First-principles data

CaCo4Sn6 in I-42m by r2SCAN => average interband ε₂ between 800 and 2500 nm 14
Ag4AuZn4 in I4/mmm by r2SCAN => average interband ε₂ between 800 and 2500 nm 26
BaCo₂Ga₆Al₃ in P6/mmm, #191 by r2SCAN => average interband ε₂ between 800 and 2500 nm 17
Mo₅Cr₃ in Cmmm, #65 by r2SCAN => average interband ε₂ between 800 and 2500 nm 41
ScPd₂Sb in I4/mmm, #139 by r2SCAN => average interband ε₂ between 800 and 2500 nm 26
PrIrP in I4₁md, #109 by r2SCAN => average interband ε₂ between 800 and 2500 nm 26